| crystal | symmetry | system | functional | remark | result |
|---|---|---|---|---|---|
| Na2NiH4 (sodium nickel hydride) | I4/mmm | neutral sodium vacancy (V_Na), 35-atom cell | PBEsol+DMFT | - | largest persistent d-electron local moment in the paramagnet 0.073 μ_B; highest instantaneous on-site magnetic moment of the d electrons 0.978 μ_B |
| Nb4Cu3 | P6/mmm | - | HSE | - | theoretical band gap 0.00 eV |
| bixbyite In2O3 | Ia-3 | Ga on In's site next to a vacancy of In | HSE | Ga_In–v_In(+2) can rearrange into a lower defect; the host may rearrange around Ga_In–v_In(+2); shallow levels aren't counted | most positive stable charge state 2 e |
| Sr5CrN5 | C2/m | - | r2SCAN shifted to the HSE06 gap | - | refractive index at 589 nm nearly normal to the bc plane 2.25; real part of the refractive index for E ∥ b at 589 nm 2.38; n(589 nm) at 8° from c 2.89 |
| Mg-Pt-Ga compound Mg6PtGa2 | P-62m | - | r²SCAN | - | perceptual lightness L* 90; a* 0.00; CIELAB b* (+ yellow, − blue) 4; C* 4 |
| V2O3(SeO4)2 | C2/c | silicon-on-vanadium substitution (Si_V) | r2SCAN with HSE06 band edges | - | zero-phonon energy for hole capture at a centre of charge -1 3.06 eV; d_FC (hole capture, initial charge state -1) 1.27 eV; mean phonon energy of the q → q + 1 hole-capture transition with q = -1 82 meV; classical barrier height E_b for nonradiative h⁺ capture at q = -1 0.63 eV; emission maximum assuming radiative hole capture by a center of charge -1 1.79 eV; PL FWHM (300 K, hole capture, initial charge -1) 0.79 eV |
| hexagonal PtSn | - | at 600 K | r²SCAN | metallic, and in good metals electrons carry most of the heat; by r2SCAN, their part is 96 W/(m K) at 300 K; the lattice part leaves out scattering by electrons, so may be too high | lattice thermal conductivity 2.0 W/mK; isotope-pure lattice thermal conductivity (LTC) 2.0 W/mK; lattice thermal conductivity of a polycrystal with 100 nm grains 1.5 W/mK; lattice thermal diffusivity α_L 0.97 mm²/s; volumetric heat capacity at constant volume 2.03 MJ/(m³ K); heat-capacity-weighted phonon–phonon linewidth in per cent of frequency 5.4 |
| RbLiZn2O3 (rubidium lithium zinc oxide) | P42/mnm | free holes | r2SCAN+SOC | - | Seebeck coefficient (1e+18 cm⁻³ doping, 600 K) 785 uV/K; Seebeck coefficient (1e+19 cm⁻³ doping, 600 K) 587 uV/K; Seebeck coefficient (1e+20 cm⁻³ doping, 600 K) 389 uV/K; Seebeck coefficient (1e+21 cm⁻³ doping, 600 K) 197 uV/K |
| Ti2Pd9Sb (titanium palladium antimonide) | P4/mmm | - | r²SCAN | - | density 10.66 g/cm3; signed distance to the hull of all other phases (positive above) 22 meV atom⁻¹; E_coh 4.63 eV/atom; D(E_F) 0.40 per eV per atom |
| La-Ni-In compound La3Ni2In4 | C2/m | - | r²SCAN | - | ρλ figure of merit along the worst transport axis 62.6 ×10⁻¹⁶ Ω m² |
| Bi4TeS5 | C2/m | - | HSE06+SOC | - | intrinsic Seebeck coefficient at 300 K -266 uV/K; intrinsic Seebeck coefficient at 600 K -181 uV/K; intrinsic Seebeck coefficient at 900 K -153 uV/K |
| La3CuO6 (lanthanum copper oxide) | P2/m | at 600 K | r²SCAN | - | median mean free path of heat carriers 13 nm; κ-weighted median phonon speed 2.9 km/s; κ-weighted median phonon relaxation time 4.3 ps |
| TiSnO4 (titanium tin oxide) | I41md | (100)-oriented surface, top layer O, then TiSnO2, from the bulk band edges | r²SCAN | - | CBM depth below vacuum 5.48 eV |
| MgTi11O20 (magnesium titanium oxide) | Cm | - | r2SCAN+U shifted to the HSE06 gap | - | n (λ = 589 nm, E at 3° to a) 1.57; real part of the refractive index for E ∥ b at 589 nm 2.39; refractive index at 589 nm for light polarized nearly perpendicular to the ab plane 2.60 |
| Pd5ZnS | P4/mmm | - | r²SCAN | - | E_form -0.36 eV/atom |
| 2H-tungsten disulphide | P63/mmc | nitrogen–molybdenum defect pair (N_S–Mo_W) | HSE | - | total magnetization for charge state q = 0 1 μ_B; total magnetization for charge state q = -1 0 μ_B |
| Pt-Cu compound Pt3Cu4 | R-3 | - | r²SCAN | - | Bader partial charge averaged over Pt sites -0.45 e; Bader partial charge averaged over Cu sites 0.34 e |
| wurtzite beryllia | P63mc | - | a thermal average over PBEsol's bands (fitted to HSE06's, with spin-orbit coupling) | - | valence-band conductivity effective mass based on HSE06 bands 1.693 m₀ |
| Ti-Fe-Ir compound TiFeIr2 | P4/mmm | - | r²SCAN | - | magnetic moment 0.00 Bohr magnetons per atom |
| CaBi2Se4 (calcium bismuth selenide) | R-3m | - | r2SCAN and r2SCAN+rVV10 | - | static dielectric constant κ 33.3 |
| Ag-In compound AgIn4 | I4/m | - | r²SCAN | - | average volume per atom 23.8 A^3/atom |
| SrLaGe4 (strontium lanthanum germanide) | I-4m2 | - | r²SCAN | - | perceptual lightness L* 75; a* 2; CIELAB b* (+ yellow, − blue) 3; C* 3 |
| Y-Cu-Ga compound YCu3Ga4 | P4/mmm | - | r²SCAN | - | absorption cross section per unit volume of a small sphere in water from 400 to 700 nm 15 μm²/μm³; absorption cross section per unit volume of a small sphere in water from 700 to 1350 nm 4.0 μm²/μm³ |
| cubic cesium strontium chloride | - | - | r2SCAN+rVV10 | - | Bader partial charge averaged over Cs sites 0.90 e; Bader partial charge averaged over Sr sites 1.61 e; Bader partial charge averaged over Cl sites -0.84 e |